First-principles data

Within GGA-PBEsol, Y3Si (Pm-3m) is found to have a unit cell volume of 96.20 Å³ and a number of formula units Z of 1.
Within HSE06, HfZr2N2 (Immm) is found to have a unit cell volume (Z = 2) of 143.0 Å³.
Fe3Ir4Si (I4/mmm) was studied in GGA-PBEsol, where its unit cell volume (Z = 2) equals 205.9 Å³ and its volume per atom equals 12.87 Å³.
Ga2Al2NAs3 (Cm) was studied in PET-OMat-S (machine-learned potential), where its unit cell volume (Z = 2) equals 321.7 Å³ and its volume per atom equals 20.10 Å³.
Within r²SCAN, V2AlC MAX phase is found to have a unit cell volume (Z = 2) of 94.56 Å³.
Within r²SCAN, La4In4O11 (P1) is found to have a unit cell volume of 280.1 Å³ and a number of formula units Z of 1.
frankdicksonite (BaF2) was studied in PBE0, where its unit cell volume (12 atoms) equals 238.8 Å³ and its volume per atom equals 19.90 Å³.
Within rVV10, Ni2S (Cmcm) is found to have a unit cell volume of 177.0 Å³ and a number of formula units Z of 4.
Within r²SCAN, SnGe (P6_3mc) is found to have a unit cell volume of 115.1 Å³ and a number of atoms in the cell of 4.
NbGe (Immm) was studied in GGA-PBEsol, where its unit cell volume (Z = 4) equals 137.7 Å³.
Within r²SCAN, Mo3Ag2Si5 (P4/nmm) is found to have a unit cell volume (20 atoms) of 289.2 Å³ and a volume per atom of 14.46 Å³.
Within r²SCAN, HfSeS (P-3m1) is found to have a unit cell volume of 150.2 Å³ and a number of atoms in the cell of 6.
Eu2Pt3Sn5 (Cmc21) was studied in r²SCAN, where its unit cell volume (Z = 4) equals 902.4 Å³.
Within r2SCAN+SOC, Al7P4As3 (R3) is found to have a unit cell volume (hexagonal axes, Z = 3) of 903.4 Å³.
Within LDA, MgScSe2 (R-3m) is found to have a unit cell volume (hexagonal axes) of 232.2 Å³ and a number of atoms in the cell of 12.
Within r²SCAN, cinnabar-type HgSe is found to have a unit cell volume (6 atoms) of 167.3 Å³ and a volume per atom of 27.89 Å³.